{"compound": "BrCl2Cr", "space_group": "C2/m, No. 12", "method": "HSE", "maximum absolute site-projected moment within Cr spheres [μB]": 2.79}
{"compound": "Ga3In2", "space_group": "R-3m, No. 166", "method": "r²SCAN", "bulk modulus [GPa]": 49}
{"compound": "Fe2GaGe7Mg11Mn7O40RhTi", "space_group": "R3m, No. 160", "method": "r2SCAN+U", "shear modulus [GPa]": 87, "Young's modulus [GPa]": 223}
{"compound": "BiSb3Se4Te2", "space_group": "Cm, No. 8", "system": "2D sheet, 2 layers", "method": "r2SCAN+D3(BJ)-ATM", "cleavage energy E_cl [J/m^2]": 0.2}
{"compound": "BaLu2S4", "space_group": "Fd-3m, No. 227", "method": "MACE-MPA-0 (machine-learned potential)", "lowest zone-center optical phonon frequency (negative if imaginary) [cm^-1]": 42.35}
{"compound": "α-CuInSe2", "system": "at 1 GPa", "method": "r²SCAN", "lattice constant a [Å]": 5.773, "lattice constant c [Å]": 11.61, "mass density [g/cc]": 5.772, "mean nearest-neighbor separation [Å]": 2.458, "min. In–1NN distance [Å]": 2.609, "longest In bond length in the first coordination shell [Å]": 2.609, "experiment": "CuInSe2 (chalcopyrite, I-42d) at ambient pressure: a = 5.785, c = 11.56 Å (298 K), density = 5.65 g/cm³"}
{"compound": "C3N6Sc2(10-11) surface", "space_group": "R-3c, No. 167", "system": "top layer CN2, then N", "method": "r²SCAN", "outward relaxation of surface C atoms relative to the slab center [Å]": 0.03}
{"compound": "Ag3PO4", "space_group": "P-3m1", "method": "HSE", "remark": "without LO-TO splitting", "top zone-centre optical mode [cm^-1]": 1028}
{"compound": "Rb2Cu2CrS4", "space_group": "P42/mcm", "method": "r²SCAN", "total magnetic moment per atom [μB per atom]": 0.2}
{"compound": "PRuW", "space_group": "Pnma, No. 62", "method": "r²SCAN", "electronic density of states at the Fermi level N(E_F) [per eV per atom]": 0.71}
{"compound": "Ca2O4Pd", "space_group": "Pbam, No. 55", "system": "N incorporated on the O sublattice, site 4g at 0.21 0.05 0", "method": "r2SCAN with HSE06 band edges", "300 K emission peak width (FWHM) for capture of a VBM hole by the -1 charge state [eV]": 0.42}
{"compound": "hexagonal BN", "system": "C incorporated on the N sublattice", "method": "HSE", "remark": "The perfect crystal gains by a distortion that a defect or a carrier set off in another calculation, so it is probably unstable at 0 K, and these numbers are for the undistorted form", "trap level E_t − E_v (−/0) [eV]": 2.43, "trap depth E_c − E_t (−/0) [eV]": 2.44}
{"compound": "sillimanite (Al2SiO5)", "space_group": "Pnma", "system": "holes", "method": "HSE06 with spin–orbit coupling", "Seebeck coefficient (1e+18 cm⁻³ doping, 900 K) [uV/K]": 844, "Seebeck coefficient (1e+19 cm⁻³ doping, 900 K) [uV/K]": 646, "Seebeck coefficient (1e+20 cm⁻³ doping, 900 K) [uV/K]": 448, "Seebeck coefficient (1e+21 cm⁻³ doping, 900 K) [uV/K]": 251}
{"compound": "tetragonal FeF2(001)/orthorhombic Ba5Sb4(001)", "method": "r2SCAN+rVV10", "work per unit area to separate the interface into two free surfaces [J/m^2]": 1.12, "shortest nearest-neighbor distance across the interface [Å]": 2.55, "interface dipole Δ [eV]": 1.20}
{"compound": "Mg2Co3As", "space_group": "R-3m", "method": "r²SCAN", "fractional change in magnetic moment per fractional change in volume": 1.46, "bulk modulus (K) [GPa]": 119}
{"compound": "Fe2SiO3Se", "space_group": "Pbam", "method": "r2SCAN+rVV10", "largest local moment [μB]": 3.10, "μ_0M [T]": 0.00, "energy gain of the FM state over the most stable alternative spin configuration [meV per magnetic atom]": -52}